Simulation summary

## MoGeP (P4/nmm)
HISS results
conventional cell volume (Z = 2): 87.49 Å³
volume per atom: 14.58 Å³

## Sc4O (Cmce)
r2SCAN+rVV10 results
conventional cell volume (Z = 4): 384.0 Å³

## CuAg3Zn2Sn2S8 (P1)
PET-OMat-S (machine-learned potential) results
conventional cell volume: 365.3 Å³
number of formula units Z: 1

## Ti2Co3Al3 (P-4m2)
EAM (force field) results
conventional cell volume (8 atoms): 117.6 Å³
volume per atom: 14.70 Å³

## Ag2Sb2O7 (C2/m)
r²SCAN results
conventional cell volume (22 atoms): 324.5 Å³

## Ni2CoTeO6 (R3)
r²SCAN results
conventional cell volume (hexagonal axes, Z = 3): 313.5 Å³
volume per atom: 10.45 Å³

## SOI2 (P21/m)
MACE-MPA-0+D3(BJ) (machine-learned potential) results
remark: doubtful: it relaxed to a cell whose proportions differ from the given one's by over 8%
conventional cell volume: 257.4 Å³
number of atoms in the cell: 8
volume per atom: 32.17 Å³

## Sn4Ge3C3 (Imm2)
GGA-PBEsol results
conventional cell volume (Z = 2): 404.6 Å³

## Ti5Al (Cmmm)
GGA-PBEsol results
conventional cell volume (Z = 2): 196.1 Å³
volume per atom: 16.34 Å³

## ZrPt6Al (P4/mmm)
MACE-MPA-0 (machine-learned potential) results
conventional cell volume (Z = 1): 126.7 Å³

## NaYBr4 (P2/c)
r²SCAN results
conventional cell volume: 390.6 Å³
number of formula units Z: 2
volume per atom: 32.55 Å³

## Cs5AgBr4 (I4/mmm)
GGA-PBEsol results
conventional cell volume (20 atoms): 947.1 Å³
volume per atom: 47.36 Å³

## TiRuTe (F-43m)
MACE-MPA-0 (machine-learned potential) results
conventional cell volume (Z = 4): 234.3 Å³

## Sr2RhAs2 (C2/m)
r2SCAN+rVV10 results
conventional cell volume (20 atoms): 491.8 Å³

## rock-salt NbC (Fm-3m)
r²SCAN results
conventional cell volume: 90.00 Å³
number of formula units Z: 4
volume per atom: 11.25 Å³

## KAgBr2 (P4/mmm)
PET-OMAD-S (machine-learned potential) results
conventional cell volume (4 atoms): 111.6 Å³